First-principles data

r2SCAN gives Al on B's site next to N on B's site in h-BN (P63/mmc) a binding energy of the complex ((Al_{B}-N_{B})^+ formed from Al_{B}^0 + N_{B}^+, energy released on pairing) of 0.53 eV and a binding energy of the complex ((Al_{B}-N_{B})^0 formed from Al_{B}^0 + N_{B}^0, energy released on pairing) of 0.25 eV. HSE06 gives an Y–vacancy defect pair (YZr–VO) in hafnium zirconate (No. 7) (long-range-ordered alloy) a binding energy of the complex ((Y_{Zr}-V_{O})^2+ formed from Y_{Zr}^0 + V_{O}^2+, energy released on pairing) of 0.48 eV, a binding energy of the complex ((Y_{Zr}-V_{O})^+ formed from Y_{Zr}^- + V_{O}^2+, energy released on pairing) of 0.64 eV, a binding energy of the complex ((Y_{Zr}-V_{O})^0 formed from Y_{Zr}^- + V_{O}^+, energy released on pairing) of 0.50 eV, a binding energy of the complex ((Y_{Zr}-V_{O})^- formed from Y_{Zr}^- + V_{O}^0, energy released on pairing) of -0.04 eV and a binding energy of the complex ((Y_{Zr}-V_{O})^3- formed from Y_{Zr}^- + V_{O}^2-, energy released on pairing) of -0.23 eV. r2SCAN gives Si on In's site next to interstitial O in bixbyite In2O3 (Ia-3) a binding energy of the complex ((Si_{In}-O_{i})^3+ formed from Si_{In}^+ + O_{i}^2+, energy released on pairing) of 0.18 eV, a binding energy of the complex ((Si_{In}-O_{i})^2+ formed from Si_{In}^+ + O_{i}^+, energy released on pairing) of 0.54 eV, a binding energy of the complex ((Si_{In}-O_{i})^+ formed from Si_{In}^+ + O_{i}^0, energy released on pairing) of 0.86 eV and a binding energy of the complex ((Si_{In}-O_{i})^- formed from Si_{In}^+ + O_{i}^2-, energy released on pairing) of 1.23 eV. PBE0 gives a Ga–vacancy defect pair (GaAl–VO) in θ-aluminium oxide (No. 12) (remark: Ga_Al–v_O(+2) has rearranged away from the named sites) a binding energy of the complex ((Ga_{Al}-V_{O})^2+ formed from Ga_{Al}^0 + V_{O}^2+, energy released on pairing) of 0.03 eV. HSE06 predicts that a Hf–Mg defect pair (HfSi–MgSi) in quartz (silicon dioxide) (No. 154) has a binding energy of the complex ((Hf_{Si}-Mg_{Si})^- formed from Hf_{Si}^0 + Mg_{Si}^-, energy released on pairing) of 0.55 eV and a binding energy of the complex ((Hf_{Si}-Mg_{Si})^2- formed from Hf_{Si}^0 + Mg_{Si}^2-, energy released on pairing) of -0.05 eV. r2SCAN gives a Ti–Y defect pair (TiZr–YZr) in monoclinic zirconium oxide a binding energy of the complex ((Ti_{Zr}-Y_{Zr})^- formed from Ti_{Zr}^0 + Y_{Zr}^-, energy released on pairing) of 0.16 eV and a binding energy of the complex ((Ti_{Zr}-Y_{Zr})^2- formed from Ti_{Zr}^- + Y_{Zr}^-, energy released on pairing) of -0.11 eV. HSE06 predicts that a Sn–O defect pair (Sn_{Hf}–O_{i}) in monoclinic hafnium dioxide (No. 14) (remark: the host may rearrange around Sn_Hf–O_i(-4)) has a binding energy of the complex (n-type limit, E_F = E_c, energy released on pairing) of -0.13 eV. r2SCAN predicts that Sr on La's site next to a vacancy of Al in rhombohedral LaAlO3 (R-3c) (remark: a level of Sr_La–v_Al may be missing) has a binding energy of the complex ((Sr_{La}-V_{Al})^4- formed from Sr_{La}^- + V_{Al}^3-, energy released on pairing) of -0.40 eV. HSE06 predicts that a C–vacancy defect pair (CAs–VB) in zincblende boron monoarsenide has a binding energy of the complex ((C_{As}-V_{B})^0 formed from C_{As}^- + V_{B}^0 + h⁺, energy released on pairing) of 1.00 eV, a binding energy of the complex ((C_{As}-V_{B})^- formed from C_{As}^- + V_{B}^0, energy released on pairing) of 0.41 eV, a binding energy of the complex ((C_{As}-V_{B})^2- formed from C_{As}^- + V_{B}^-, energy released on pairing) of 0.05 eV and a binding energy of the complex ((C_{As}-V_{B})^3- formed from C_{As}^- + V_{B}^2-, energy released on pairing) of -0.37 eV. HSE06 gives an O–vacancy defect pair (ON–VN) in sinoite (disilicon dinitride oxide) (remark: some electrons of O_N(-3) may be the host's own; v_N can rearrange into a lower defect) a binding energy of the complex (n-type limit, E_F = E_c, energy released on pairing) of -0.72 eV. r2SCAN predicts that a Ti–vacancy defect pair (TiHf–VSi) in hafnium orthosilicate (No. 141) (remark: Ti_Hf–v_Si can rearrange into a lower defect; v_Si can rearrange into a lower defect) has a binding energy of the complex ((Ti_{Hf}-V_{Si})^- formed from Ti_{Hf}^0 + V_{Si}^-, energy released on pairing) of 0.72 eV and a binding energy of the complex ((Ti_{Hf}-V_{Si})^3- formed from Ti_{Hf}^0 + V_{Si}^3-, energy released on pairing) of 1.14 eV. HSE06 predicts that a Na–Y defect pair (NaCa–YCa) in fluorite calcium difluoride has a binding energy of the complex (Fermi level at the host's own trapped hole's level, energy released on pairing) of -0.08 eV, a binding energy of the complex (E_F = E_v + E_g/2, energy released on pairing) of 0.56 eV and a binding energy of the complex (neutral pair from neutral constituents, energy released on pairing) of 8.24 eV. r2SCAN gives Si on Y's site next to interstitial H in cubic Y2O3 (Ia-3) (remark: Si_Y–H_i(-2) has rearranged away from the named sites) a binding energy of the complex ((Si_{Y}-H_{i})^2- formed from Si_{Y}^- + H_{i}^-, energy released on pairing) of -0.25 eV. HSE06 gives an O–H defect pair (O_{N}–H_{i}) in beta-trisilicon tetranitride (remark: the host may rearrange around O_N–H_i(-4); some electrons of O_N–H_i(-4) may be the host's own; O_N–H_i(-4) may not be converged; the host may rearrange around O_N(-3); some electrons of O_N(-3) may be the host's own) a binding energy of the complex (n-type limit, E_F = E_c, energy released on pairing) of -0.63 eV. HSE06 predicts that Al on Zn's site next to N on Te's site in ZnTe (F-43m) has a binding energy of the complex (p-type limit, E_F = E_v, energy released on pairing) of 0.89 eV, a binding energy of the complex (E_F = E_v + E_g/2, energy released on pairing) of 0.89 eV, a binding energy of the complex (n-type limit, E_F = E_c, energy released on pairing) of 0.89 eV and a binding energy of the complex (neutral pair from neutral constituents, energy released on pairing) of 3.13 eV. HSE06 predicts that a Ga–Sn defect pair (GaZn–SnGa) in indium gallium zinc oxide (No. 10) (long-range-ordered alloy) has a binding energy of the complex (p-type limit, E_F = E_v, energy released on pairing) of -0.37 eV, a binding energy of the complex (E_F = E_v + E_g/2, energy released on pairing) of -0.37 eV, a binding energy of the complex (n-type limit, E_F = E_c, energy released on pairing) of -0.37 eV and a binding energy of the complex (neutral pair from neutral constituents, energy released on pairing) of -0.37 eV.